Q: What does r²SCAN+rVV10 give for P63/mmc AuSn(0001) on Fm-3m SrO(100)?
A: The shortest interfacial contact distance is 2.18 angstrom and the interface dipole potential is 2.00 eV.

Task: estimate the HSE06+SOC result for SbSe3Y in No. 11.
Answer: intrinsic σ/τ at 600 K 2.5e-05 ×10¹⁸ per Ω m s and intrinsic σ/τ at 900 K 0.0026 ×10¹⁸ per Ω m s

Q: What does HSE06 hybrid DFT give for Fe at the In position (Fe_In) in B1 InN (1-in-16 replacement)?
A: The calculated max. energy gap near E_F is 1.025 eV, the calculated HOMO-LUMO gap is 1.025 eV, the total magnetic moment per cell is 5 μB and the maximum local spin moment is 4.072 μB.
Measurements on undoped InN (P63mc) find a band gap of 0.7 eV (300 K, direct).

Q: What does r2SCAN meta-GGA give for Sc3Ga in Immm?
A: The ⟨V_Bader⟩(Sc) is 15.8 Å³ and the ⟨V_Bader⟩(Ga) is 32.9 Å³.